tetragonal InO (indium monoxide) (space group I4/mmm, no. 139), fluorine on the oxygen site, at the chemical potential limit most favorable to the defect
functional: r²SCAN with HSE06 band edges
formation energy E_f of the defect with charge +1 for a Fermi level at the top of the valence band: -1.35 eV
formation energy E_f of the defect with charge 0 for a Fermi level at the top of the valence band: 0.26 eV

tetragonal Cr2F11RbSr2 (space group I4/mmm, no. 139)
functional: r²SCAN+U
m*_DOS (electrons): 4.1 m0
electron effective density of states (Nc) at 300 K: 2.1e+20 cm^-3
energy separation to the next conduction band of the same spin: 0.18 eV
hole effective mass m_h*: 26 m0
density-of-states mass m_d* for holes: 17 m0
N_v at 300 K: 1.8e+21 cm^-3